Calculated properties

Within GGA-PBEsol, TiMoAl (P3m1) is found to have a cell volume V (3 atoms) of 47.22 Å³.
Within GGA-PBEsol, Ba$_2$TiNbS$_6$ (P$\bar{3}$m1) is found to have a cell volume V (Z = 1) of 223.8 Å³.
Na$_4$FeGaO$_5$ (Cmcm) was studied in PBE+U, where its cell volume V equals 579.5 Å³ and its number of atoms in the cell equals 44.
Within r2SCAN+U+rVV10, RbFe$_2$I$_8$ (C2/m) is found to have a cell volume V of 1035 Å³ and a number of formula units Z of 2.
Within r2SCAN+rVV10, Y2ZrGeSe6 (P21/m) is found to have a cell volume V (Z = 2) of 509.2 Å³ and a volume per atom of 25.46 Å³.
YInGa2N4 (P2/m) was studied in PET-MAD-S 1.6 (machine-learned potential), where its cell volume V equals 91.42 Å³, its number of atoms in the cell equals 8 and its volume per atom equals 11.43 Å³.
Within GGA-PBEsol, In$_2$Al$_2$NP$_3$ (P3m1) is found to have a cell volume V (8 atoms) of 162.3 Å³.
Within r2SCAN meta-GGA, Mg$_2$SnGeAs$_4$ (I$\bar{4}$) is found to have a cell volume V of 418.3 Å³ and a number of formula units Z of 2.